DFT results

According to PBEsol, CdAlSiN3 (P21) (+3% biaxial strain in the (100) plane, other dimensions held) (remark: without LO-TO splitting) has a top optical phonon of 830 cm⁻¹.